LaTaO4 (space group P2/c) was studied in r²SCAN, where its rms vibrational amplitude of lanthanum along a single axis at T = 0 K equals 0.032 angstrom, its rms vibrational amplitude of tantalum along a single axis at T = 0 K equals 0.027 angstrom and its rms vibrational amplitude of oxygen along a single axis at T = 0 K equals 0.056 angstrom. Within r²SCAN+rVV10, KGd2CuSe4 (space group Cmcm) is found to have an rms vibrational amplitude of potassium along a single axis at T = 0 K of 0.064 angstrom, an rms vibrational amplitude of gadolinium along a single axis at T = 0 K of 0.035 angstrom, an rms vibrational amplitude of copper along a single axis at T = 0 K of 0.052 angstrom and an rms vibrational amplitude of selenium along a single axis at T = 0 K of 0.043 angstrom.